MgMn3Fe3P4 in P-6m2 by r²SCAN -> plasma frequency 2.09 eV, rms Fermi velocity 2.62 ×10⁵ m/s, resistivity times mean free path 34.9 ×10⁻¹⁶ Ω m², lowest plasma frequency 1.89 eV, highest plasma frequency 2.45 eV, resistivity times mean free path along best axis 25.4 ×10⁻¹⁶ Ω m²
SrScRh6B4 in Pmmm by r²SCAN -> plasma frequency 3.21 eV, rms Fermi velocity 4.17 ×10⁵ m/s, resistivity times mean free path 22.2 ×10⁻¹⁶ Ω m², lowest plasma frequency 2.81 eV, highest plasma frequency 3.81 eV, resistivity times mean free path along best axis 16.0 ×10⁻¹⁶ Ω m²
MgAuGa in Pnma by r²SCAN -> plasma frequency 5.79 eV, rms Fermi velocity 8.87 ×10⁵ m/s, resistivity times mean free path 13.9 ×10⁻¹⁶ Ω m², lowest plasma frequency 5.53 eV, highest plasma frequency 6.05 eV, resistivity times mean free path along best axis 12.1 ×10⁻¹⁶ Ω m²
CuNbSe2 in P6_3mc by r²SCAN -> plasma frequency 0.40 eV, rms Fermi velocity 2.05 ×10⁵ m/s, resistivity times mean free path 646 ×10⁻¹⁶ Ω m², lowest plasma frequency 0.39 eV, highest plasma frequency 0.43 eV, resistivity times mean free path along best axis 580 ×10⁻¹⁶ Ω m²
TiNiPd6 in P4/mmm by r²SCAN -> plasma frequency 3.18 eV, rms Fermi velocity 2.89 ×10⁵ m/s, resistivity times mean free path 16.5 ×10⁻¹⁶ Ω m², lowest plasma frequency 2.88 eV, highest plasma frequency 3.71 eV, resistivity times mean free path along best axis 12.4 ×10⁻¹⁶ Ω m²
ScTiSnN in P63mc by r²SCAN -> plasma frequency 4.59 eV, rms Fermi velocity 5.34 ×10⁵ m/s, resistivity times mean free path 13.1 ×10⁻¹⁶ Ω m², lowest plasma frequency 2.72 eV, highest plasma frequency 5.28 eV, resistivity times mean free path along best axis 10.1 ×10⁻¹⁶ Ω m²
Ba6NiPdAu2 in R3 by r²SCAN -> plasma frequency 1.62 eV, rms Fermi velocity 3.03 ×10⁵ m/s, resistivity times mean free path 60.8 ×10⁻¹⁶ Ω m², lowest plasma frequency 1.54 eV, highest plasma frequency 1.78 eV, resistivity times mean free path along best axis 53.1 ×10⁻¹⁶ Ω m²
MgZr3PdPt2In2 in Amm2 by r²SCAN -> plasma frequency 3.13 eV, rms Fermi velocity 4.12 ×10⁵ m/s, resistivity times mean free path 23.3 ×10⁻¹⁶ Ω m², lowest plasma frequency 1.31 eV, highest plasma frequency 4.94 eV, resistivity times mean free path along best axis 10.5 ×10⁻¹⁶ Ω m²
Ca2ZnSn in Fm-3m by r²SCAN -> plasma frequency 1.79 eV, rms Fermi velocity 4.20 ×10⁵ m/s, resistivity times mean free path 75.9 ×10⁻¹⁶ Ω m²
Y2Pt4ZnSn3 in P-4m2 by r²SCAN -> plasma frequency 4.35 eV, rms Fermi velocity 5.72 ×10⁵ m/s, resistivity times mean free path 15.2 ×10⁻¹⁶ Ω m², lowest plasma frequency 2.99 eV, highest plasma frequency 4.89 eV, resistivity times mean free path along best axis 11.9 ×10⁻¹⁶ Ω m²
Y5PdS4 in C2/m by r²SCAN -> plasma frequency 2.78 eV, rms Fermi velocity 3.84 ×10⁵ m/s, resistivity times mean free path 27.1 ×10⁻¹⁶ Ω m², lowest plasma frequency 1.93 eV, highest plasma frequency 3.18 eV, resistivity times mean free path along best axis 20.9 ×10⁻¹⁶ Ω m²
Mg2TiNbN4 in P2/m by r²SCAN -> plasma frequency 4.09 eV, rms Fermi velocity 5.04 ×10⁵ m/s, resistivity times mean free path 15.6 ×10⁻¹⁶ Ω m², lowest plasma frequency 2.85 eV, highest plasma frequency 4.84 eV, resistivity times mean free path along best axis 11.6 ×10⁻¹⁶ Ω m²